DFT results

AgSn2InTe4 (P2/m) ((100) biaxial strain, ε = +3%) was studied in GGA-PBEsol, where its volume equals 29 Å³ per atom.
Within GGA-PBEsol, HfPb2 (P4/nmm) is found to have a density of states within about 0.2 eV of the Fermi level of 0.714 states/eV per atom.
Ti2ICl5 (Amm2) was studied in HSE06, where its calculated band gap equals 2.4 eV.
Electrons in CuPtAsS2 (Cmc21) was studied in HSE06 + SOC, where its highest power factor over relaxation time (300 K) equals 13 ×10¹⁰ W/(m K² s), its highest power factor over relaxation time (600 K) equals 38 ×10¹⁰ W/(m K² s) and its highest power factor over relaxation time (900 K) equals 62 ×10¹⁰ W/(m K² s).
Within HSE06, InAl2GaAs2Sb2 (Pm) is found to have a volume of 27 Å³ per atom.
Hf3Pt4Bi4 (I-42m) was studied in r²SCAN, where its formation energy equals -0.7 eV per atom.
KTl4Cl5 (Immm) was studied in r2SCAN+rVV10, where its energy above hull equals 31 meV/atom, its cohesive energy equals 3.09 eV/atom, its density equals 5.40 g/cm³ and its formation energy with spin-orbit coupling equals -1.328 eV/atom.
YBiAl2O6 (Pmc21) was studied in r²SCAN, where its density equals 7.08 g/cm³, its energy above competing phases equals 50 meV/atom and its cohesive energy equals 6.00 eV/atom.
Within r2SCAN+rVV10, a-Zr0.65Ti0.22Bi0.13O1.935 (remark: a learned potential made the glass) is found to have a harmonic heat capacity (500 K) of 0.514 J/(g K) and a harmonic heat capacity (600 K) of 0.531 J/(g K).
Within r²SCAN, KSbF6 (Fm-3m) (uniaxial strain ε = +0.5% along [001]) is found to have an energy relative to the unstrained cell of -0.066 meV/atom and a uniaxial stress, positive in tension of 0.235 GPa.
Within r2SCAN+rVV10, CsLiMgPo2 (I-4m2) is found to have a mean electron effective mass of 0.17 electron masses.
Within r2SCAN+U, NaPuF5 (P-1) is found to have a nearest neighbours (Pu–F) of 2.11 Å and a nearest neighbours (Na–F) of 2.26 Å.
Rb2UTe4 (I4/mmm) was studied in r2SCAN+rVV10, where its band centre from the Fermi level (filled shells, Te 5s) equals -10.26 eV, its electrons per atom (filled shells, Te 5p) equals 4.4 and its band centre from the Fermi level (filled shells, Te 5p) equals -1.79 eV.
CoNi2Al3 (P4/mmm) was studied in r²SCAN, where its absorption of a small sphere in water (400 to 700 nm) equals 20 μm²/μm³ and its absorption of a small sphere in water (700 to 1350 nm) equals 9.2 μm²/μm³.
HfGe2 (P6222) was studied in r²SCAN, where its formation energy equals -0.4 eV per atom.
Within r2SCAN+U, LiFeV(P2O7)2 (P1) is found to have a field gradient Vzz (Li) of 0.152 ×10²¹ V/m², a field gradient's asymmetry (Li) of 0.44, a quadrupole coupling size (Li) of 0.147 MHz, a highest NQR line (Li) of 0.076 MHz, a field gradient Vzz (Fe) of 2.93 ×10²¹ V/m² and a field gradient's asymmetry (Fe) of 0.98.
Within r2SCAN+rVV10, AgAlCl5 (C2/c) is found to have a mean electron effective mass of 2.50 electron masses.
Within r²SCAN, Ca2Co2Rh2IrB4 (Fmmm) is found to have a nearest neighbours (Co–B) of 2.05 Å, a nearest neighbours (Rh–B) of 2.09 Å, a nearest neighbours (Ir–B) of 2.12 Å and a nearest neighbours (Ca–Rh) of 3.01 Å.
Within r²SCAN, Na on InAlP2(001) is found to have an interface energy of -0.39 J/m².
A neutral Co-on-Ti antisite (next to 4 Co, 1 Rh and 9 Ti) in Ti4RhCo (P4/mmm) (supercell size: 24 atoms) was studied in r²SCAN, where its density of states within about 0.4 eV of the Fermi level equals 0.770 states/eV per atom, its spin polarisation near the Fermi level equals 10.21 % and its largest spin moment on one atom equals 1.922 μB.
Within r2SCAN+rVV10, a-Si0.55B0.23Al0.22O1.775 (remark: a learned potential made the glass; the cells have voids) is found to have an electronic dielectric constant of 2.19 and a static dielectric constant of 4.42.
Within r2SCAN shifted to the HSE06 gap + SOC, Ca2YPaSb4 (P2/m) is found to have a refractive index at long wavelengths of 4.12, an electronic permittivity of 16.9, a refractive index at 589 nm of 3.26, a birefringence at long wavelengths of 0.353, a birefringence at 589 nm of 0.231 and an onset of direct absorption at 1 per μm of 0.58 eV.
Y3Au2Al3 (P-62m) was studied in r²SCAN, where its absorption of a small sphere in water (400 to 700 nm) equals 23 μm²/μm³ and its absorption of a small sphere in water (700 to 1350 nm) equals 3.8 μm²/μm³.
Cr4(P4O13)(PO4)(P2O7) (P-1) was studied in r2SCAN+U, where its formation energy equals -2.4 eV per atom.
Within r2SCAN+rVV10, hexagonal CaIn2P2(0001) with a trigonal CaMg2Bi2(0001) overlayer is found to have a work of separation of 1.10 J/m², a shortest distance across of 2.81 Å and an interface dipole of -1.11 eV.
CaFe2Si2 (I4/mmm) was studied in r²SCAN, where its bulk modulus equals 93 GPa.
CdMnO2Cl (P21/m) was studied in r2SCAN+U, where its field gradient Vzz (Cl) equals 3.65 ×10²¹ V/m², its field gradient's asymmetry (Cl) equals 0.86, its quadrupole coupling size (Cl) equals 7.22 MHz and its highest NQR line (Cl) equals 4.03 MHz.
InAl2N3 (Cmc21) was studied in r²SCAN, where its isochoric specific heat at 298 K equals 0.468 J/(g K).
Zr2Co3Ni (R-3m) was studied in r²SCAN, where its unscreened plasma energy of free electrons equals 3.45 eV, its lowest plasmon equals 16.14 eV, its plasmonic quality −ε1/ε2 at 633 nm equals 0.14, its sunlight absorbed by an opaque piece equals 37 %, its daylight through a 10 nm film equals 18 % and its width of hyperbolic range equals 0.00 eV.
Within SCAN, Mg3HgS4 (Cmmm) is found to have a mean electron effective mass of 0.25 electron masses.
Cu3Ge (Pm-3m) was studied in r²SCAN, where its lattice constant a equals 3.672 Å, its density equals 8.832 g/cm³ and its mean distance to the nearest neighbour equals 2.596 Å.
AlN (F-43m) was studied in r²SCAN, where its mean linear thermal expansion at 300 K in the full quasi-harmonic approximation by r2SCAN equals 3.1 10⁻⁶/K and its share of the positive part of the expansion at 300 K that modes with a negative Grüneisen parameter cancel, by r2SCAN equals 1 %. In experiments on AlN (P63mc), the linear thermal expansion coefficient is 4.2 10⁻⁶/K (293 to 473 K).